Simulation summary

silicon diselenide in I4/mcm, Si-site P; r2SCAN+rVV10 with HSE06 band edges; E_ZPL (electron capture, initial charge +1) 1.44 eV; Franck–Condon shift for electron capture at charge +1 0.41 eV; mean phonon energy E_ph for capture of an electron by the +1 charge state 30 meV; lower bound on the HR factor for electron capture at charge +1 13.4; classical NMP barrier (e⁻ capture, initial charge state +1) 0.66 eV; luminescence band maximum for radiative capture of an electron by the defect with charge +1 1.04 eV
ScWN3 in P21/m, C on N's site, site 2e at 0.63 0.25 0.11; r2SCAN with HSE06 band edges (remark: further charges may be stable); E_ZPL (electron capture, initial charge 0) 1.59 eV; Franck–Condon shift for electron capture at charge 0 0.37 eV; mean phonon energy E_ph for capture of an electron by the 0 charge state 66 meV; luminescence band maximum for radiative capture of an electron by the defect with charge 0 1.22 eV
ordered In0.25Ga0.75N in P3m1, interstitial N; r2SCAN with HSE06 band edges; zero-phonon line energy E_ZPL for capture of a hole by the defect with charge 0 1.42 eV; classical energy barrier for hole capture by multiphonon emission at charge 0 0.03 eV
2H-WSe2 in P63/mmc, Br on Se's site; HSE06 hybrid DFT; zero-phonon line energy E_ZPL for capture of a hole by the defect with charge 0 1.28 eV; relaxation energy for hole capture in charge state 0 0.07 eV; peak emission energy E_em for hole capture at charge 0 (if radiative) 1.22 eV; emission FWHM at 300 K for hole capture in charge state 0 0.14 eV
ordered Ga1.5Al0.5O3 in R-3, Ga vacancy, site 6c at 0 0 0.32; r2SCAN with HSE06 band edges; E_ZPL (electron capture, initial charge -2) 2.72 eV; Franck–Condon shift for electron capture at charge -2 1.31 eV; mean phonon energy E_ph for capture of an electron by the -2 charge state 66 meV; lower bound on the HR factor for electron capture at charge -2 19.9; classical NMP barrier (e⁻ capture, initial charge state -2) 0.38 eV; luminescence band maximum for radiative capture of an electron by the defect with charge -2 1.41 eV
Ca3N3V in Cmcm, N-site C, site 8g at 0.19 0.62 0.25; r2SCAN with HSE06 band edges; E_ZPL (electron capture, initial charge 0) 1.09 eV; Franck–Condon shift for electron capture at charge 0 0.31 eV; mean phonon energy E_ph for capture of an electron by the 0 charge state 60 meV; lower bound on the HR factor for electron capture at charge 0 5.2; classical NMP barrier (e⁻ capture, initial charge state 0) 0.48 eV; luminescence band maximum for radiative capture of an electron by the defect with charge 0 0.78 eV
scheelite-type CaMoO4 in I41/a, La on Ca's site; HSE06 hybrid DFT (remark: further charges may be stable); zero-phonon line energy E_ZPL for capture of a hole by the defect with charge 0 4.39 eV; relaxation energy for hole capture in charge state 0 1.03 eV; mean phonon energy E_ph for capture of a hole by the 0 charge state 87 meV; lower limit on the Huang–Rhys factor for hole capture by a center of charge 0 11.8; classical energy barrier for hole capture by multiphonon emission at charge 0 2.74 eV; peak emission energy E_em for hole capture at charge 0 (if radiative) 3.36 eV
kyanite-type Al2GeO5 in P-1, Sb on Ge's site, site 2i at 0.21 0.7 0.07; r2SCAN with HSE06 band edges; zero-phonon line energy E_ZPL for capture of a hole by the defect with charge 0 3.92 eV; relaxation energy for hole capture in charge state 0 1.27 eV; mean phonon energy E_ph for capture of a hole by the 0 charge state 84 meV; lower limit on the Huang–Rhys factor for hole capture by a center of charge 0 15.1; classical energy barrier for hole capture by multiphonon emission at charge 0 1.39 eV; peak emission energy E_em for hole capture at charge 0 (if radiative) 2.65 eV